{"formula": "ZrIr4In", "sg": "F-43m", "xc": "PET-OMat-S (machine-learned potential)", "cell volume V (Z = 4) [Å³]": 412.0}
{"formula": "BaSnZnSb2", "sg": "Cmc21, #36", "xc": "r2SCAN", "cell volume V (Z = 4) [Å³]": 635.9, "volume per atom [Å³]": 31.80}
{"formula": "L12 FeNi3", "sg": "Pm-3m, #221", "xc": "PET-OMat-S (machine-learned potential)", "cell volume V (Z = 1) [Å³]": 44.03}
{"formula": "KCe2NbO6", "sg": "C2/m", "xc": "r2SCAN+U", "cell volume V (Z = 4) [Å³]": 616.8, "volume per atom [Å³]": 15.42}
{"formula": "Li6FeO6", "sg": "R-3, #148", "xc": "r2SCAN+U", "cell volume V (hexagonal axes, Z = 3) [Å³]": 341.2}
{"formula": "InAl3Sb4", "sg": "Pmm2, #25", "xc": "PBEsol", "cell volume V (8 atoms) [Å³]": 243.2}
{"formula": "Hf2OsRh", "sg": "Fm-3m", "xc": "r2SCAN", "cell volume V (16 atoms) [Å³]": 273.1}
{"formula": "AgBSe2", "sg": "I-42d, #122", "xc": "PBEsol+D3(BJ)", "cell volume V [Å³]": 288.8, "number of atoms in the cell": 16, "volume per atom [Å³]": 18.05}
{"formula": "Hg2(HF)(OH)2F2", "sg": "P21", "xc": "r2SCAN+rVV10", "cell volume V [Å³]": 237.2, "number of formula units Z": 2}
{"formula": "LaPtAuIn2", "sg": "P4/nmm, #129", "xc": "PBEsol", "cell volume V [Å³]": 228.3, "number of formula units Z": 2}
{"formula": "PtZnIn", "sg": "F-43m, #216", "xc": "SG4", "cell volume V [Å³]": 231.9, "number of formula units Z": 4, "volume per atom [Å³]": 19.32}
{"formula": "tantalum(IV) carbide", "sg": "P-62m, #189", "xc": "PBE", "cell volume V (Z = 3) [Å³]": 73.48}
{"formula": "elemental iron", "sg": "I4/mmm, #139", "xc": "EAM (force field)", "remark": "doubtful", "cell volume V [Å³]": 24.48, "number of atoms in the cell": 2, "volume per atom [Å³]": 12.24}
{"formula": "NiAs-type PtSb", "sg": "P63/mmc, #194", "xc": "PBE", "cell volume V (Z = 2) [Å³]": 85.61}
{"formula": "In2AsBi", "sg": "P-4m2, #115", "xc": "r2SCAN", "cell volume V [Å³]": 105.9, "number of formula units Z": 1}
{"formula": "CsCl-type CaTl", "sg": "Pm-3m, #221", "xc": "r2SCAN+rVV10", "cell volume V (Z = 1) [Å³]": 56.18, "volume per atom [Å³]": 28.09}
{"formula": "chalcopyrite CdGeP2", "sg": "I-42d", "xc": "r2SCAN-L", "cell volume V [Å³]": 361.4, "number of formula units Z": 4}
{"formula": "ZnCdSSe", "sg": "Pmm2, #25", "xc": "r2SCAN", "cell volume V [Å³]": 95.82, "number of formula units Z": 1}
{"formula": "tetragonal perovskite barium titanium oxide", "xc": "PBE+U", "cell volume V (Z = 1) [Å³]": 66.56}
{"formula": "CsScTi2O6", "sg": "Imm2", "xc": "r2SCAN", "cell volume V [Å³]": 603.2, "number of formula units Z": 4, "volume per atom [Å³]": 15.08}
{"formula": "W3RuN4", "sg": "P3m1, #156", "xc": "PET-OMat-S (machine-learned potential)", "cell volume V [Å³]": 94.12, "number of atoms in the cell": 8}
{"formula": "Sn3Ge5", "sg": "P3m1, #156", "xc": "vdW-DF-cx", "cell volume V [Å³]": 222.0, "number of formula units Z": 1}
{"formula": "VPd3Ni2SiGe2", "sg": "Pm", "xc": "PBEsol", "cell volume V (Z = 1) [Å³]": 121.8, "volume per atom [Å³]": 13.53}
{"formula": "TiNiZnIn", "sg": "F-43m", "xc": "PBEsol", "cell volume V [Å³]": 235.7, "number of formula units Z": 4, "volume per atom [Å³]": 14.73}